First-principles data

## half-Heusler HfCoSb in F$\bar{4}$3m, V$_{\mathrm{Hf}}$ defect
r2SCAN with HSE06 band edges results
number of unpaired electrons per defect of charge +1: 1
number of unpaired electrons per defect of charge 0: 2
number of unpaired electrons per defect of charge -1: 3
number of unpaired electrons per defect of charge -2: 2
number of unpaired electrons per defect of charge -3: 1
number of unpaired electrons per defect of charge -4: 0.00

## Li4 Nb3 O12 Ta1 in R3, V$_{\mathrm{Li}}$ defect, site 3a at 0 0 0.25
r2SCAN with HSE06 band edges results
number of unpaired electrons per defect of charge +2: 1
number of unpaired electrons per defect of charge +1: 0.00
number of unpaired electrons per defect of charge -1: 0.00

## Hg1 Na4 P2 in R$\bar{3}$m, Li$_{\mathrm{Hg}}$ defect
r2SCAN+rVV10 with HSE06 band edges results
remark: further charges may be stable
number of unpaired electrons per defect of charge 0: 1
number of unpaired electrons per defect of charge -1: 0.00

## As1 B2 P1 in P$\bar{4}$m2, P$_{\mathrm{i}}$ defect
r2SCAN with HSE06 band edges results
number of unpaired electrons per defect of charge 0: 1
number of unpaired electrons per defect of charge -1: 0.00

## C$_{22}$H$_{24}$N$_4$O$_4$Zn in P$\bar{1}$, V$_{\mathrm{H}}$ defect, site 2i at 0.35 0.5 0.93
r2SCAN+rVV10 with HSE06 band edges results
number of unpaired electrons per defect of charge +1: 0.00
number of unpaired electrons per defect of charge 0: 1
number of unpaired electrons per defect of charge -1: 0.00

## beta-dizinc pyrophosphate in C2/m, Li$_{\mathrm{i}}$ defect
r2SCAN with HSE06 band edges results
remark: further charges may be stable
number of unpaired electrons per defect of charge +1: 0.00
number of unpaired electrons per defect of charge 0: 1

## O6 Pb1 Ti2 in C2/m, V$_{\mathrm{Ti}}$ defect
r2SCAN with HSE06 band edges results
number of unpaired electrons per defect of charge -2: 0.00

## double perovskite Ba$_2$MgMoO$_6$, Nb$_{\mathrm{Mo}}$ defect
r2SCAN with HSE06 band edges results
number of unpaired electrons per defect of charge 0: 1
number of unpaired electrons per defect of charge -1: 0.00

## alpha-lanthanum metaborate, La$_{\mathrm{i}}$ defect
r2SCAN with HSE06 band edges results
number of unpaired electrons per defect of charge +3: 0.00
number of unpaired electrons per defect of charge +2: 1
number of unpaired electrons per defect of charge +1: 0.00
number of unpaired electrons per defect of charge 0: 1
number of unpaired electrons per defect of charge -1: 2

## La2MgTiO6 in P21/c, Al on Mg's site
r2SCAN with HSE06 band edges results
remark: further charges may be stable
number of unpaired electrons per defect of charge +1: 0.00
number of unpaired electrons per defect of charge 0: 1

## marrite (AgPbAsS$_3$), N$_{\mathrm{S}}$ defect, site 4e at 0.38 0.72 0.64
r2SCAN with HSE06 band edges results
number of unpaired electrons per defect of charge +1: 0.00
number of unpaired electrons per defect of charge 0: 1
number of unpaired electrons per defect of charge -1: 0.00

## Cr1 K3 Mn1 O8 in R3m, Cr$_{\mathrm{i}}$ defect
r2SCAN with HSE06 band edges results
remark: further charges may be stable
number of unpaired electrons per defect of charge +1: 5